crystal & space group & theory & result \\
\hline
CaSrZrSnO6 & F-43m, cubic & r2SCAN & unit cell volume (Z = 4) 544.3 Å³; volume per atom 13.61 Å³ \\
ordered Cd0.75Zn0.25S0.25Te0.75 & R3m, rhombohedral & r2SCAN+D3(BJ) & unit cell volume (hexagonal axes) 729.5 Å³; number of atoms in the cell 24 \\
CuAu-ordered GaAlN2 & P-4m2 & rSCAN & unit cell volume 44.17 Å³; number of atoms in the cell 4; volume per atom 11.04 Å³ \\
Mg2HfTiO6 & P4/mmm & MACE-MPA-0 (machine-learned potential) & unit cell volume (10 atoms) 125.7 Å³ \\
SrRh4As3 & P4/mmm, tetragonal & r2SCAN & unit cell volume 145.1 Å³; number of formula units Z 1 \\
Ca2RuTaO6 & P4/mmm, tetragonal & MACE-MPA-0 (machine-learned potential) & unit cell volume 127.7 Å³; number of formula units Z 1 \\
Ag3Cl2F & I4/mmm, tetragonal & r2SCAN & unit cell volume (12 atoms) 231.1 Å³; volume per atom 19.26 Å³ \\
CsOsCl6 & R-3 & r2SCAN+rVV10 & unit cell volume (hexagonal axes) 653.5 Å³; number of atoms in the cell 24 \\